formula, space group, case, functional, remark, result, measured
Hg2Tl7, P-3m1, -, r2SCAN, -, Im ε_inter at ħω = 3 eV 8.1; Im ε_inter at ħω = 5 eV 3.0, -
Ca₂BeN₂, #139, -, r2SCAN, -, CB to CB+1 separation ΔE at the CBM k-point 1.55 eV; smallest energy separation to the next band among states near the valence band maximum 0.00 eV; effective hole mass mh* along the direction of smallest mass 0.76 mₑ; hole effective mass in the heaviest direction 16.87 mₑ; splitting between the spin-up and spin-down valence band maxima 0.00 eV; energy separation to the next band at the valence band maximum 0.00 eV, -
In₅GaAs₂Sb₄, #5, (001)-plane biaxial strain: +1.5%, r2SCAN, -, lowest optical phonon frequency at Γ (imaginary shown as negative) 44.41 1/cm, -
ScCdNi₄, #216, under uniaxial strain of +1% in the [001] direction, HSE06, -, calculated energy gap 0.00 eV, -
TaNbSn₄, #97, -, PBEsol, without LO-TO splitting, highest Γ-point phonon frequency 227 1/cm, -
Ca₂AgAu₄Si₃, #115, -, r2SCAN, -, Im ε_inter at ħω = 0.5 eV 63; Im ε_inter at ħω = 0.75 eV 32; Im ε_inter at ħω = 1 eV 20; Im ε_inter at ħω = 1.25 eV 17; Im ε_inter at ħω = 1.5 eV 14; Im ε_inter at ħω = 2 eV 13, -
NaNd₂RuO₆, #14, -, HSE06, 4f levels left out, calculated energy gap 2.77 eV, -
Ag₄Zn₁₅Al, #123, -, r2SCAN, -, reflectivity (450 nm) 78 %; reflectivity (550 nm) 85 %; reflectivity (633 nm) 87 %; reflectivity (650 nm) 88 %, -
Li₂BeSiTe₄, #82, -, r2SCAN, -, a 6.311 angstrom; c-axis length 11.07 angstrom, -
Na₃MnCl₆, #14, -, r²SCAN+U, -, number of electrons in occupied 3d states per Mn atom 5.0; centre of gravity of the occupied Mn 3d states with respect to the top of the valence band -3.74 eV; number of electrons in occupied 3p states per Cl atom 5.6; centre of gravity of the occupied Cl 3p states with respect to the top of the valence band -1.81 eV, -
MnZnCo₂Se₄, #111, -, v2-sregTM, -, calculated energy gap 0.00 eV, -
CaTlSCl, -, "sheet, two layers, parallel, Tl over S", LDA, doubtful, valence band maximum below the vacuum level 7.12 eV, -
PtHg₂, #123, -, r²SCAN+D3, -, a 4.729 angstrom; c-axis length 2.946 angstrom, "a = 4.68, c = 2.91 Å"
CuNb₂Te₄, #6, -, "r²SCAN+DMFT at 600 K with a fixed double counting, paramagnetic", -, "Eg (DMFT, paramagnetic) 0.0 eV; DMFT mass renormalization 1.10; DMFT electronic specific heat coefficient per formula unit 9.0 mJ/(mol K²); maximum instantaneous local moment along a single axis (DMFT) 1.73 μ_B; largest screened local moment along one axis from paramagnetic DMFT 0.16 μ_B", -
LaYTi₂O₆, #26, -, r²SCAN+U, -, average Bader volume per La atom 17.4 Å3; average Bader volume per Y atom 12.3 Å3; average Bader volume per Ti atom 7.8 Å3; average Bader volume per O atom 12.7 Å3, -
MnTa₂S₅, #63, -, r²SCAN+rVV10, -, strain ε of the layer when freed from the bulk 0.0 %; centre-to-centre layer separation in the crystal 6.33 angstrom; distance of closest approach between atoms of different layers 3.50 angstrom, -
NaCo(CO3)(SO4), P1, -, r²SCAN+U, -, distance to the convex hull 82 meV/atom; crystallographic density Dx 2.69 g cm⁻³, -
LaAu₃O₆, #15, -, r2SCAN, -, formation energy from the elements -1.14 eV per atom, -
Sr₆PdAu₃, #11, -, r2SCAN, -, electric field gradient Vzz at Pd 5.94 ×10²¹ V/m²; asymmetry parameter of the electric field gradient at Pd 0.54; Pd quadrupolar coupling magnitude 94.9 MHz; highest nuclear quadrupole resonance frequency of palladium 27.1 MHz, -
Zr₂TiO₆, #136, Rh_Ti, "r²SCAN, against HSE06's band edges", -, defect donor level below the conduction band edge 3.04 eV; defect acceptor level above the valence band edge 1.76 eV; energy separation between the deepest defect level and the nearest band edge 1.76 eV, -
BeRuTi₂, #123, -, PET-OMAD-S (machine-learned potential), -, volume 13.5 Å³ per atom, -
Cu₃AsTe₄, #121, -, r²SCAN+rVV10, -, bulk modulus K 60 GPa, -
Sr₃AsP₂, #189, -, AFQMC on cohesion (with the RPA's size correction), -, AFQMC atomization energy per atom 3.69 eV per atom; proportion of the cohesion energy arising from correlation effects 42 %, -
ScSb₃S₃Te₃, #6, -, rev-vdW-DF2, -, calculated energy gap 0.28 eV, -